{"formula": "Na5V3Cl12", "sg": "P-62m", "xc": "DFT-r2SCAN", "T_MFA [K]": 101, "paramagnetic Curie–Weiss temperature [K]": 101}
{"formula": "LiMo3O8", "sg": "C2/m", "xc": "r2SCAN+U", "T_MFA [K]": 25, "paramagnetic Curie–Weiss temperature [K]": -18}